Ba3Br2N4Sr in P1, in the Ba3SrN4I2 lattice
functional: PET-OMat-S (machine-learned potential)
remark: without LO-TO splitting
highest zone-center phonon frequency: 1251 cm⁻¹

a-Se-Sb-Ge-Sn (16 at.% Sb, 15 at.% Ge and 7 at.% Sn, balance Se)
functional: r2SCAN with HSE06's shift
remark: a learned potential made the glass
refractive index at 1550 nm: 2.895

Ca2P4Pd3 in I4/mmm
functional: r2SCAN
unscreened plasma energy of free electrons: 4.05 eV
least unscreened plasma energy over polarisations: 1.55 eV
lowest plasmon: 16.35 eV
plasmonic quality −ε1/ε2 at 633 nm: 0.63
sunlight absorbed by an opaque piece: 41 %
daylight through a 10 nm film: 42 %

O8SeTe3 in P-1, substitutional S on the O site, most favourable growth environment for this defect, position 2i, (x, y, z) = (0.32, 0.36, 0.07)
functional: r2SCAN+rVV10 with HSE06 band edges
remark: further charges may be stable
formation energy with Fermi level at valence band top (charge +4): -1.35 eV
formation energy with Fermi level at valence band top (charge +3): -0.16 eV
formation energy with Fermi level at valence band top (charge +2): 1.15 eV
formation energy with Fermi level at valence band top (charge 0): 3.56 eV
formation energy with Fermi level at valence band top (charge -1): 6.42 eV
formation energy with Fermi level at valence band top (charge -2): 8.78 eV